Formula	Theory	Remark	Refractive index at 1550 nm
non-crystalline Ge15As16Te69 (at.%)	r2SCAN with HSE06's shift	a learned potential made the glass	4.305
non-crystalline Ge16Te36S48 (at.%)	r2SCAN with HSE06's shift	a learned potential made the glass	3.088
non-crystalline Ge18As21Se61 (at.%)	r2SCAN with HSE06's shift	a learned potential made the glass	2.631
non-crystalline As27Sb20Se53 (at.%)	r2SCAN with HSE06's shift	a learned potential made the glass	3.202
non-crystalline Ge46As18Se36 (at.%)	r2SCAN with HSE06's shift	a learned potential made the glass	3.837
non-crystalline Ge20Sb49Te31 (at.%)	r2SCAN with HSE06's shift	a learned potential made the glass	5.728
non-crystalline Ge21As29Se50 (at.%)	r2SCAN with HSE06's shift	a learned potential made the glass	2.836
non-crystalline Ge33As25Te42 (at.%)	r2SCAN with HSE06's shift	a learned potential made the glass	4.510
amorphous Si11Ge5Se61Te23	r2SCAN with HSE06's shift	a learned potential made the glass	2.793
non-crystalline Ge25Sb18Se57 (at.%)	r2SCAN with HSE06's shift	a learned potential made the glass	3.103
non-crystalline As27Te29Se17S27 (at.%)	r2SCAN with HSE06's shift	a learned potential made the glass	3.213
amorphous Ge21Sb17Te62	r2SCAN with HSE06's shift	a learned potential made the glass	4.881